First-principles data

At the r2SCAN meta-GGA level, Y₂Ru₂In (101) (Immm) (terminated by Y over 2 Ru) shows a work function of 2.75 eV. At the r2SCAN meta-GGA level, HfZrN (101̄1) (P3m1) (terminated by Hf over N) shows a work function of 3.66 eV. According to r2SCAN meta-GGA, C15 Laves phase BaPt₂ (111) (terminated by a half layer of Pt over Ba) has a work function of 2.42 eV. According to r2SCAN meta-GGA, MnCoSb (100) (Fm3̄m) (terminated by Sb over Mn₄Sb₂ and 4 Co) has a work function of 4.07 eV.